Crystal	Space group	Functional	Computed VBM–CBM gap [eV]
monoclinic strontium fluoroberyllate	P2_1/c	r2SCAN+rVV10	8.61
orthorhombic Hg2Zn2O2(SO4)2·H2O	Pbcm	hybrid DFT (HSE06)	3.98
cubic calcium zirconate	-	HSE06+D3	4.95
monoclinic In4SiS4	Cc	r2SCAN+rVV10	0.98